First-principles data

- HfGe/Ge(001) metal-semiconductor junction: r2SCAN meta-GGA energy per unit interface area 1.41 J/m2
- orthorhombic PtF₄ in Cmce: r²SCAN+rVV10 electron effective mass along c 1.4 mₑ, m_e*[100] 2.0 mₑ, effective electron mass in the b direction 4.2 mₑ
- monoclinic Ca₂VWO₆ in C2/m: r²SCAN+U m_e* (DOS) 2.1 mₑ, effective density of states in the conduction band at 300 K 7.7e+19 cm⁻³, CB1–CB2 separation within the CBM spin channel 0.07 eV, hole effective mass m_h* 3.8 mₑ, hole DOS mass m_dh 8.1 mₑ, effective density of states in the valence band at 300 K 5.8e+20 cm⁻³
- orthorhombic Ta₂Nb₁₀RuAu₃ in Pmmm, 99Ru Mössbauer effect: r2SCAN meta-GGA chemical isomer shift of Ru relative to ruthenium metal 0.12 mm/s, eQV_zz(Ru) 0.04 mm/s, V_zz(Ru) 0.50 ×10²¹ V/m², Ru-site field-gradient asymmetry parameter 0.03